Simulation summary

Compound  Space group  Functional  Result
SrY2Mg3  P4/mmm  DFT (r2SCAN)  energy above hull 25 meV/atom; cohesive energy 2.61 eV/atom; states at Fermi level 0.87 per eV per atom; unenhanced Sommerfeld coefficient 12.36 mJ/(mol K²); density 3.07 g/cm³
Zr5Sn3P  P63/mcm  DFT (r2SCAN)  energy above hull 0.0 meV/atom; cohesive energy 5.55 eV/atom; states at Fermi level 0.42 per eV per atom; unenhanced Sommerfeld coefficient 9.00 mJ/(mol K²); density 7.34 g/cm³; formation energy with spin-orbit coupling -0.926 eV/atom
IrAu5Zn6  C2/m  DFT (r2SCAN)  energy above hull 23 meV/atom; cohesive energy 2.97 eV/atom; states at Fermi level 0.27 per eV per atom; unenhanced Sommerfeld coefficient 7.6 mJ/(mol K²); density 14.21 g/cm³; formation energy with spin-orbit coupling -0.218 eV/atom
Ti6Pd5Zn  Cmmm  DFT (r2SCAN)  energy above hull 47 meV/atom; cohesive energy 4.66 eV/atom; states at Fermi level 0.84 per eV per atom; unenhanced Sommerfeld coefficient 23.6 mJ/(mol K²); density 7.93 g/cm³
Sc2NiRh  P4/mmm  DFT (r2SCAN)  energy above hull 10 meV/atom; cohesive energy 5.30 eV/atom; states at Fermi level 0.51 per eV per atom; unenhanced Sommerfeld coefficient 4.76 mJ/(mol K²); density 6.49 g/cm³
La4Ga3  R-3m  DFT (r2SCAN)  energy above hull 111 meV/atom; cohesive energy 3.97 eV/atom; states at Fermi level 1.13 per eV per atom; unenhanced Sommerfeld coefficient 18.62 mJ/(mol K²); density 6.13 g/cm³
SrPdGe2Si  I4mm  DFT (r2SCAN)  energy above hull 13 meV/atom; cohesive energy 4.21 eV/atom; states at Fermi level 0.34 per eV per atom; unenhanced Sommerfeld coefficient 4.05 mJ/(mol K²); density 6.13 g/cm³
Ni12Sn3Ge  P4/mmm  DFT (r2SCAN)  energy above hull 9 meV/atom; cohesive energy 4.50 eV/atom; states at Fermi level 0.43 per eV per atom; unenhanced Sommerfeld coefficient 16.2 mJ/(mol K²); density 9.67 g/cm³; formation energy with spin-orbit coupling -0.153 eV/atom